Computed values

LiMn3CrO8 in R3m, No. 160
functional: r2SCAN+U
in-plane electron effective mass m*_ab: 1.3 m0
effective mass of electrons along the crystallographic c axis: 1.1 m0

Cs3MgZn2F9 in P-3m1, No. 164
functional: r2SCAN meta-GGA
in-plane electron effective mass m*_ab: 0.49 m0
effective mass of electrons along the crystallographic c axis: 0.54 m0

Lu2MoO6 in C2/c, No. 15
functional: r2SCAN meta-GGA
effective electron mass at 2° to the c direction: 3.1 m0

(NH4)2Mn(SO4)F3 in P21/c
functional: r2SCAN+U+rVV10
electron mass in a direction 3° away from the perpendicular to the b–c plane: 27 m0

CdZnO2 in R3m, No. 160
functional: r2SCAN meta-GGA
in-plane electron effective mass m*_ab: 0.12 m0
effective mass of electrons along the crystallographic c axis: 0.11 m0

Ba3LaScS6 in R-3c
functional: r2SCAN+rVV10
in-plane electron effective mass m*_ab: 6.7 m0
effective mass of electrons along the crystallographic c axis: 0.53 m0

Cu3NbTe2S2 in Cmm2, No. 35
functional: r2SCAN meta-GGA
electron m* (∥ a): 0.65 m0
m_e*[010]: 1.4 m0
effective mass of electrons along the crystallographic c axis: 1.8 m0

NiAs-type BaO
functional: r2SCAN meta-GGA
in-plane electron effective mass m*_ab: 0.63 m0
effective mass of electrons along the crystallographic c axis: 0.50 m0
experimental value: BaO (phase not stated): electron mass 0.86 m_e (500 to 700 K, polaron, Hall mobility)

Cu3(CO3)2(OH)2 in P21/c, No. 14
functional: r2SCAN meta-GGA
m_e*[010]: 5.0 m0
electron m* (∥ a): 10 m0

NaLiPdSe2 in Cmc21
functional: r2SCAN meta-GGA
electron m* (∥ a): 0.30 m0
effective mass of electrons along the crystallographic c axis: 2.3 m0
m_e*[010]: 4.5 m0

C16H13NO4 in P-1, No. 2
functional: r2SCAN+rVV10
electron effective mass at 13° from the a axis: 12 m0
electron effective mass at 14° from [111]: 42 m0

RhSbSe4 in C2/m
functional: r2SCAN+rVV10
electron effective mass at 15° from c*: 1.3 m0
m_e*[010]: 2.0 m0
electron effective mass at 15° from the a axis: 2.9 m0

Sc6MoO12 in R-3, No. 148
functional: r2SCAN meta-GGA
in-plane electron effective mass m*_ab: 19 m0
effective mass of electrons along the crystallographic c axis: 3.1 m0

NASICON-type NaHf2(AsO4)3
functional: r2SCAN meta-GGA
in-plane electron effective mass m*_ab: 0.51 m0
effective mass of electrons along the crystallographic c axis: 0.69 m0

KTlHg2F8 in P2/m, No. 10
functional: r2SCAN meta-GGA
electron effective mass at 25° from [101]: 0.49 m0
electron effective mass perpendicular to that direction: 0.70 m0

EuInGe2O7 in C2
functional: r2SCAN meta-GGA
electron effective mass at 22° from [101]: 11 m0
m_e*[010]: 17 m0
electron effective mass at 2° from [10−1]: 33 m0

Li4Bi2O5 in P-1
functional: r2SCAN meta-GGA
m_e* at 5° from b: 1.1 m0
electron effective mass at 15° from c*: 1.2 m0
electron effective mass at 20° from the a axis: 4.0 m0

CaFeF4 in I4/mcm
functional: r2SCAN+U
in-plane electron effective mass m*_ab: 9.9 m0
effective mass of electrons along the crystallographic c axis: 8.4 m0

GeSi2H in P-3m1, No. 164
functional: r2SCAN+rVV10
in-plane electron effective mass m*_ab: 0.23 m0
effective mass of electrons along the crystallographic c axis: 1.3 m0

CsCdAs in P4/nmm, No. 129
functional: r2SCAN+rVV10
in-plane electron effective mass m*_ab: 0.18 m0
effective mass of electrons along the crystallographic c axis: 1.3 m0

K3Pr2SmO6 in C2/m, No. 12
functional: r2SCAN meta-GGA
electron effective mass at 8° from [101]: 0.70 m0
m_e*[010]: 0.71 m0
electron effective mass at 11° from [10−1]: 0.72 m0

C26H32N6NiO8 in P-1, No. 2
functional: r2SCAN+rVV10
electron effective mass at 2° from the a axis: 14 m0

RbCdAuSe2 in Cmme, No. 67
functional: r2SCAN+rVV10
m_e*[010]: 0.21 m0
electron m* (∥ a): 0.40 m0
effective mass of electrons along the crystallographic c axis: 1.2 m0

N2O4 in P-1, No. 2
functional: r2SCAN+rVV10
effective electron mass at 39° to the b* axis: 2.1 m0
effective electron mass at 19° to the c direction: 2.4 m0
m_e* at 41° from b: 16 m0

Mg2TaN3 in Cmc21, No. 36
functional: r2SCAN meta-GGA
effective mass of electrons along the crystallographic c axis: 0.45 m0
m_e*[010]: 2.1 m0
electron m* (∥ a): 3.0 m0

Fr5AgO2Te in P4/mmm
functional: r2SCAN+rVV10
in-plane electron effective mass m*_ab: 0.53 m0
effective mass of electrons along the crystallographic c axis: 0.33 m0

Gd2H4S in R-3m, No. 166
functional: r2SCAN meta-GGA
in-plane electron effective mass m*_ab: 1.9 m0
effective mass of electrons along the crystallographic c axis: 0.66 m0

Na2SrNp2O7 in I4/mmm, No. 139
functional: r2SCAN meta-GGA
in-plane electron effective mass m*_ab: 5.2 m0

C10H10Cl5FeN2 in Ama2, No. 40
functional: r2SCAN+rVV10
m_e*[010]: 44 m0

C28H18N6 in P-1, No. 2
functional: r2SCAN+rVV10
electron m* (∥ a): 0.57 m0
electron effective mass at 16° from c*: 1.7 m0
effective electron mass at 25° to the b* axis: 11 m0

Nd3Tb(PO4)4 in Cm
functional: r2SCAN meta-GGA
m_e*[010]: 2.2 m0
electron mass in a direction 15° away from the perpendicular to the b–c plane: 3.0 m0
effective electron mass at 15° to the c direction: 3.5 m0

ZrIBr in P21/m, No. 11
functional: r2SCAN+rVV10
m_e*[010]: 0.37 m0
electron effective mass at 19° from [10−1]: 1.2 m0
electron effective mass at 15° from [101]: 4.9 m0